| Compound | Symmetry | Functional | Remark | Net magnetic moment per formula unit [μB] |
|---|---|---|---|---|
| Mn2RuBr7 | C2/m, No. 12 | r2SCAN+U+rVV10 | - | 0.00 |
| TaW6Co | P4/mmm, No. 123 | HSE12s | another spin order may be lower | 2.27 |
| RbFe2Cl7 | P21, No. 4 | GGA-PBE | - | 0.00 |
| Mg2Ni6B | Fm-3m, No. 225 | r²SCAN | - | 0.57 |
| HfCo6Ga5 | Cmmm, No. 65 | HSE | other calculations of this phase find no net moment | 5.47 |
| FeCo4Ni3 | Pmm2, No. 25 | r²SCAN | another spin order may be lower | 12.35 |
| Tb4MgGa6Al6 | Im-3m, No. 229 | r²SCAN | 4f moments left out | 0.00 |
| CsRuSe2 | C2/c, No. 15 | r²SCAN | - | 0.00 |
| ScGa3Al2 | P-3m1, No. 164 | r²SCAN | - | 0.00 |
| CaMo3S4 | P-1 | r2SCAN+rVV10 | - | 0.00 |
| BaCoN | P63/mmc | r²SCAN | - | 0.00 |
| ReAg8 | I4/mmm | AM05 | another spin order may be lower | 2.17 |
| Mg2CoSe3 | Cmc21, No. 36 | r2SCAN+U | - | 0.00 |
| Li2RhF | R-3m, No. 166 | GGA-PBEsol | - | 0.00 |
| NaBe4P3 | R-3m, No. 166 | r2SCAN+rVV10 | - | 0.00 |
| inverse Heusler Fe2CoSi | F-43m | r2SCAN+D3 | - | 5.2 |
| 2D layered perovskite Cs3Sb2I9 | - | r2SCAN+rVV10 | - | 0.00 |
| Y2Ru2O7 | Fd-3m, No. 227 | optPBE-vdW | other calculations of this phase find no net moment | 2.76 |
| LiNiSnO4 | Imma, No. 74 | r2SCAN+U | - | 1.00 |
| Ti2Ge3O10 | Cm, No. 8 | r²SCAN | - | 0.00 |
| 2H-WSeS | P63mc | rev-vdW-DF2 | - | 0.00 |
| Mn5Sb3O14 | P31m, No. 157 | PBE+U | another spin order may be lower | 15.99 |
| LiBaN | I4/mmm, No. 139 | r2SCAN+rVV10 | - | 0.00 |
| Sb8Se3 | R-3m, No. 166 | r2SCAN+D4 | - | 0.00 |